First-principles data

formula & space group & method & remark & magnetic moment per formula unit [μB] \\
\hline
Ca2Ru3O8 & C2/m & DFT (r2SCAN) & - & 0.00 \\
Cr$_2$WNi$_9$ & P$\bar{3}$m1, No. 164 & DFT-LDA & another spin order may be lower & 6.17 \\
Cu2Be2O5 & C2 & DFT (r2SCAN) & - & 0.00 \\
ThTaN$_3$ & Pnma, No. 62 & r2SCAN+rVV10 & - & 0.00 \\
SrCrF$_6$ & R$\bar{3}$m, No. 166 & WC & another spin order may be lower & 2.0 \\
Ru$_4$Co$_2$CuNiAl$_4$ & C2/m, No. 12 & DFT-LDA & another spin order may be lower & 1.82 \\
Ce$_2$ZrO$_6$ & P$\bar{3}$m1, No. 164 & DFT (r2SCAN) & - & 0.00 \\
CaLa$_6$Mg$_2$ & C2/m, No. 12 & DFT (r2SCAN) & - & 0.4 \\
Mg3HgTe4 & R3m & r2SCAN+rVV10 & - & 0.00 \\
Ra2Pa2O7 & Fd-3m & DFT (r2SCAN) & - & 0.00 \\
TlNbO$_3$ & P4mm, No. 99 & r2SCANh & - & 0.00 \\
MnFeSi$_2$O$_6$ & C2/c, No. 15 & r2SCAN+U & - & 0.00 \\